{"formula": "Sr4Sn4O11", "sg": "Pm", "xc": "r2SCAN", "electrons per atom (filled shells, Sn 5s)": 0.8, "band centre from the valence band top (filled shells, Sn 5s) [eV]": -7.67, "electrons per atom (filled shells, Sn 5p)": 1.1, "band centre from the valence band top (filled shells, Sn 5p) [eV]": -5.09, "electrons per atom (filled shells, O 2p)": 5.2, "band centre from the valence band top (filled shells, O 2p) [eV]": -3.73}